{"compound": "lanthanum cobalt nickel oxide (La2CoNiO6)", "space_group": "R-3", "method": "DFT (PBEsol)", "magnetic moment per formula unit [μB]": 2.08}
{"compound": "intermetallic NiRh2Zn", "space_group": "Cm", "method": "DFT (r2SCAN)", "total spin moment per formula unit [μB]": 0.00}
{"compound": "cubic TaThN3", "method": "DFT (r2SCAN)", "total spin moment [μB/formula unit]": 0.00}
{"compound": "Pu2Ir2Zn", "space_group": "Immm", "method": "DFT (r2SCAN)", "remark": "the magnetic order is undecided", "net magnetic moment [μB per formula unit]": 0.00}
{"compound": "Mn2AuGa", "space_group": "I4/mmm", "method": "DFT (r2SCAN)", "total spin moment [μB/formula unit]": 0.00}
{"compound": "A15 IrMo3", "method": "DFT (PBE)", "total magnetic moment [μB per formula unit]": 0.00}
{"compound": "intermetallic Fe2Cu4Al5In3", "space_group": "C2", "method": "DFT (PBEsol)", "remark": "another spin order may be lower", "magnetic moment [μB per formula unit]": 0.76}
{"compound": "Hf3TiO8", "space_group": "P-1", "method": "DFT (r2SCAN)", "net magnetic moment [μB per formula unit]": 0.00}
{"compound": "LaNb3O9", "space_group": "P-3c1", "method": "DFT (r2SCAN)", "net magnetic moment per formula unit [μB]": 0.00}
{"compound": "LiSrP", "space_group": "P63/mmc", "method": "r2SCAN+rVV10", "magnetic moment per formula unit [μB]": 0.00}
{"compound": "TlV6S8", "space_group": "P-3", "method": "DFT (LDA)", "total spin moment [μB/formula unit]": 0.00}
{"compound": "CuGe2O5", "space_group": "P-1", "method": "DFT (PBEsol)", "remark": "another spin order may be lower", "total magnetic moment [μB per formula unit]": 1.00}